Simulation summary

Calculations on hexagonal BiHg₃TeS₃Br in P6₃mc with r2SCAN+rVV10 yield a unit cell volume of 505.1 Å³, a number of formula units Z of 2 and a volume per atom of 28.06 Å³.